DFT results

According to r2SCAN, Ni3Pd3Sn2 (space group Pmmm) has a shear modulus of 68.4 GPa, a Young modulus of 181 GPa, a Poisson's ratio of 0.33, a crystal density of 10.6 g/cm3, a bulk modulus −V(∂P/∂V) of 174 GPa and a universal anisotropy index (5G_V/GR + KV/KR − 6) of 0.40.
According to r2SCAN, CsSrI3 (space group Cmcm) has a splitting between the lowest and next conduction bands at the conduction band minimum of 0.33 eV, a minimum energy spacing between the highest and second-highest valence bands near the band edge of 0.00 eV, a minimum eigenvalue of the hole effective-mass tensor of 2.01 m0, a mh* along the heaviest direction of 3.51 m0, an absolute VBM offset between spin channels of 0.00 eV and a separation ΔE between the top valence band and the next lower band at the hole band edge of 0.04 eV.
According to r2SCAN, SnB4O7 (space group Pmn21) (at 300 K) has a phonon thermal conductivity along the a axis of 4.2 W/m-K, a κL along b of 8.3 W/m-K and a phonon thermal conductivity parallel to c of 7.8 W/m-K.
At the r2SCAN level, Ir2In3 (space group Immm) shows a reflectivity (450 nm) of 34 %, a reflectivity (550 nm) of 41 %, a reflectivity (633 nm) of 49 % and a reflectivity (650 nm) of 51 %.
At the r2SCAN+rVV10 with HSE06 band edges level, Nb on Zr's site in Cu2ZrTe3 (space group C2/m) (in the growth that favours it most) shows an energy of formation for net charge +1 with the electron chemical potential at the VBM of 0.55 eV, an energy of formation for net charge 0 with the electron chemical potential at the VBM of 0.67 eV, an energy of formation for net charge -1 with the electron chemical potential at the VBM of 1.27 eV and an energy of formation for net charge -2 with the electron chemical potential at the VBM of 2.19 eV.
At the r2SCAN level, SrCaPdAg (space group F-43m) shows a L* value of 84, an a* of 0.00, a CIE 1976 b* coordinate of 18 and a C* of 18.
At the r2SCAN level, Ge2Se3 (space group R-3m) shows a spin polarization of the current (negative for minority spin) of 0.00 %, a minimum directional plasma frequency of 3.37 eV, a maximum plasma frequency over all directions of 4.22 eV, a ρλ figure of merit of 18.9 10⁻¹⁶ Ω m², a ρ0λ along the optimal transport axis of 17.7 10⁻¹⁶ Ω m² and a ρλ along the worst axis of 21.9 10⁻¹⁶ Ω m².
According to MACE-MPA-0 (machine-learned potential), MoPd2Zn (space group I4/mmm) has an elastic constant C44 of 79.12 GPa, a largest normal-mode wavenumber at the simulation cell's Brillouin-zone center of 205.1 cm-1 and a ν (Hill average) of 0.340.
According to r2SCAN+rVV10, the Al (111) [Fm-3m]/Sr4P2O (001) [I4/mmm] interface (remark: this method failed a lab check: work of separation) has a work per unit area to separate the interface into two free surfaces of 1.19 J m⁻².
According to r2SCAN, Ca2RhIr3Si4 (space group P-4m2) has a volume-normalised absorption cross-section of a small spherical particle in water over 400–700 nm of 21 μm²/μm³ and a volume-normalised absorption cross-section of a small spherical particle in water over 700–1350 nm of 5.3 μm²/μm³.
At the strained cells' levels (r2SCAN, without spin-orbit coupling) level, Ba2CuScO4 (space group P4/mmm) shows a hole deformation potential of 2.1 eV.
According to r2SCAN, K4SeS5 (space group Cm) has a me* of 0.58 m0.
According to HSE06, Mg replacing Ga in Lu3Ga5O12 garnet (site 16a at 0 0 0) (remark: further charges may be stable) has a (0/−) level relative to the valence band maximum of 0.67 eV and a (0/−) level's depth below the conduction band minimum of 4.53 eV.
At the r2SCAN level, IrAl2(110) surface (space group Fm-3m) shows an E_surf of 1.58 J m⁻².
According to r2SCAN+rVV10 with HSE06 band edges, a S antisite on the Sb site in RbSbS2 (space group P-1) (site 2i at 0.31 0.42 0.85, in the growth that favours it most) has a ΔHf (EF = E_VBM + Eg/2) of 0.48 eV.
According to r2SCAN+rVV10 shifted to the HSE06 gap, C28H28Cl2Sn2 (space group P-1) has a long-wavelength refractive index of 1.79, an electronic dielectric constant of 3.19, a refractive index at a wavelength of 589 nm of 1.83, a double refraction at long wavelengths of 0.142, a Δn at 589 nm of 0.156 and a Vd of 25.
According to r2SCAN+rVV10 shifted to the HSE06 gap, C18H19NO2 (space group P-1) has a refractive index at 13° from [001] at a wavelength of 589 nm of 1.64, a n (λ = 589 nm, E at 21° to a) of 1.86 and a n(589 nm) at 25° from the b axis of 1.86.
At the r2SCAN level, Ti3Ni2 (space group Pmmm) shows a nearest-neighbour Ti–Ni distance of 2.50 Å and a dNN(Ti–Ti) of 2.79 Å.
According to rVV10, C12H24N2S2 (space group P-1) (at 4.5 GPa) has a hole eff. mass (directional harmonic avg.) of 4.996 m0.
According to r2SCAN, the (010) surface of AlPO4·2H2O (space group P21/c) (ending in H over O and OH) has a position of filled surface states above the valence band edge of 0.22 eV and an azimuthally averaged tensile surface stress of -0.6 N/m.
According to r2SCAN, Ti3TaRh2 (space group P4/mmm) has a reflectivity (450 nm) of 49 %, a reflectivity (550 nm) of 50 %, a reflectivity (633 nm) of 53 % and a reflectivity (650 nm) of 54 %.
At the r2SCAN+U level, double perovskite La2MnTiO6 shows a net spin moment of 0.00 Bohr magnetons per atom.
At the r2SCAN level, CaYCuAu (space group Amm2) shows a nearest-neighbour Cu–Au distance of 2.74 Å, a nearest-neighbour Y–Au distance of 2.99 Å and a nearest-neighbour Ca–Cu distance of 3.01 Å.
According to r2SCAN, Sc2IrZn (space group Fm-3m) has a calculated band gap in the presence of spin-orbit coupling of 0.00 eV.
According to r2SCAN+rVV10, C8H5Cl2NO (space group P21/c) has a convex hull distance ΔE_hull of 276 meV atom⁻¹, an atomisation energy per atom of 5.09 eV per atom and a crystal density of 1.68 g/cm3.
At the HSE06 level, Ga2AsSb (space group P1) shows a calculated largest Eg near the Fermi energy of 0.777 eV and a calculated gap between the highest occupied and lowest unoccupied levels of 0.777 eV. As measured, GaAs0.5Sb0.5 (alloy, F-43m) has a band gap of 0.81 eV.
At the r2SCAN level, CaMgPd2Si2 (space group P-3m1) shows a bulk modulus of 87 GPa.
At the HSE06 level, FeP2O7 (space group P-1) shows a calculated band-gap energy of 1.96 eV.
At the r2SCAN level, NaBaP (space group P63/mmc) shows a bulk modulus of 35 GPa.
At the r2SCAN+rVV10 level, In2Te5 (space group C2/m) shows an area-normalized exfoliation energy of 18.5 meV/Å², an E_exfol/atom of 95 meV atom⁻¹ and a monolayer IP of 5.22 eV.
At the r2SCAN+D3(BJ) level, LiAlSe2O8 (space group C2/m) shows a lowest Γ-point phonon frequency excluding acoustic modes (imaginary reported as negative) of 137.4 cm-1, a relative permittivity εr (electronic contribution, averaged over directions) of 2.949 and a directionally averaged long-wavelength refractive index of 1.717.
According to r2SCAN+rVV10, the RhSi (110) [P213]/LaLuO3 (100) [Pnma] interface (remark: this method failed a lab check: work of separation) has a work per unit area to separate the interface into two free surfaces of 1.53 J m⁻².